Simulation summary

With r2SCAN+rVV10, we obtain for C9H14Cl2OTi in P21 a m* of holes at 22° from the normal to (100) of 5.2 mₑ, an effective mass of holes at an angle of 8° to [10−1] of 13 mₑ and an effective mass of holes in the b direction of 25 mₑ.